First-principles data

Calculations on TaNb2Re3 (No. 164) with DFT-r2SCAN yield a unit cell volume of 97.32 Å³ and a number of formula units Z of 1.

With DFT-PBEsol, we obtain for YCo2Mg3 (P6/mmm) a unit cell volume of 107.9 Å³, a number of atoms in the cell of 6 and a volume per atom of 17.99 Å³.